Ti₃Ir₂Ga₃ in P-62m, no. 189 by PBEsol + spin-orbit coupling => electron–phonon coupling constant λ 0.32, relative contribution of the three lowest phonon branches to λ 20 %, superconducting Tc 0.00 K, superconducting critical temperature Tc (anisotropic calculation) 0.00 K, electronic specific heat coefficient γ including electron-phonon enhancement 7.9 mJ/(K² mol of formula units), N(EF) for both spins 0.31 per eV per atom
Li2SnSe3 in Cc, Sn vacancy, in the growth that favours it most by r²SCAN+rVV10 with HSE06 band edges => E_form at the VBM (q = +2) 0.40 eV, E_form at the VBM (q = +1) 0.86 eV, E_form at the VBM (q = 0) 1.78 eV, E_form at the VBM (q = -1) 3.49 eV, E_form at the VBM (q = -2) 4.73 eV
WGeSi in P4/mmm, no. 123 by LDA => density of states within about 0.2 eV of the Fermi energy 0.193 states/eV per atom
ordered Hg₀.₅Zn₀.₅Te in P-4m2, no. 115, Co on the Zn site (Co_Zn), at the chemical potential limit most favorable to the defect by r²SCAN+rVV10 with HSE06 band edges => E_form at the VBM (q = +2) 1.25 eV, E_form at the VBM (q = 0) 0.32 eV, E_form at the VBM (q = -1) 1.28 eV, E_form at the VBM (q = -2) 3.21 eV
SrMg₂O₃ in Immm, no. 71 by r²SCAN => root-mean-square displacement of Sr along one axis at 298 K 0.081 Å, root-mean-square displacement of Mg along one axis at 298 K 0.067 Å, root-mean-square displacement of O along one axis at 298 K 0.077 Å
Sr₂ZnIn₄Ga₃ in P-4m2, no. 115 by r²SCAN => per-atom electron population of the occupied Ga(4s) states 1.1, band center ε_4s − EF of occupied Ga states -6.59 eV, per-atom electron population of the occupied Ga(4p) states 2.5, band center ε_4p − EF of occupied Ga states -3.03 eV
Ba₃Bi₂MnO₉ in P-3m1, no. 164 by r²SCAN+U => volume dependence of the magnetic moment, ∂ln m/∂ln V 1.27, bulk modulus under hydrostatic loading 128 GPa
monoclinic technetium(IV) oxide by r²SCAN => cell volume per atom 11 A^3/atom